DFT results

r²SCAN predicts that Li3CaGaTe4 (P-43m) has a unit cell volume (Z = 1) of 268.9 Å³ and a volume per atom of 29.88 Å³.
r2SCAN+D4 predicts that orthorhombic HInO2 (Pmn2_1, orthorhombic) has a unit cell volume (8 atoms) of 79.74 Å³ and a volume per atom of 9.968 Å³.